formula  symmetry  method  remark  net magnetic moment [μB per formula unit]
cubic Mn1 O6 Ra2 Th1  Fm-3m  r2SCAN+U  -  0.00
orthorhombic Cd4 O5 Zn1  Cmc21  DFT-HSE06  -  0.00
monoclinic Mg1 Sb6  C2/m  r2SCAN+rVV10  -  0.00
monoclinic Li2 Se4 Sn1 Zn1  Pc  DFT-r2SCAN  -  0.00
hexagonal Gd1 H1 S1  P-6m2  DFT-PBEsol  other calculations of this phase find no net moment  7.00
TaTiV2O8  Cm  r2SCAN+D3(BJ)  another spin order may be lower  3.0
trigonal N1 Zr3  P-31m  DFT-r2SCAN  -  0.00
rhombohedral As2 Ge1 Te4  R-3m  DFT-r2SCAN  -  0.00
rhombohedral K1 S2 Tb1  R-3m  CAM-B3LYP  other calculations of this phase find no net moment  6.0
cubic Ba1 N4 P2  F-43m  DFT-r2SCAN  -  0.00
monoclinic Co1 Cu1 Ni2  P2/m  DFT-PBEsol  another spin order may be lower  2.69
chalcopyrite CuAlS2  I-42d  r2SCANh  -  0.00
tetragonal Bi2 I1 O4 Tm1  P4/mmm  DFT-r2SCAN  4f moments left out  0.00
cubic Ag2 Fe1 O4  Fd-3m  r2SCAN+rVV10  -  0.00
monoclinic Co8 Ni1 Ru2  C2/m  DFT-r2SCAN  another spin order may be lower  18.20
hexagonal B1 Ca1 La1 O4  P-6m2  DFT-r2SCAN  -  0.00
gamma-Ni31Si12  -  r2SCAN+D4  -  0.00
hexagonal Fe1 N5 Sr6  P63/mcm  DFT-r2SCAN  -  0.00
cubic Na3 Se4 Ta1  I-43m  DFT-r2SCAN  -  0.00
CoGeF6  R-3  r2SCAN+U  -  0.00
orthorhombic tin dioxide  Pnma  r2SCAN+rVV10  -  0.00
cubic F4 K3 Na1  Pm-3m  DFT-HSE06  -  0.00
orthorhombic Mg1 O8 V4  Imm2  r2SCAN+U  -  0.00
tetragonal In1 K1 Sb2  P42/mnm  r2SCAN+rVV10  -  0.00